[r²SCAN+rVV10] C11H16Cu3N6OS3 (P-1, #2): unit cell volume = 878.4 Å³, number of formula units Z = 2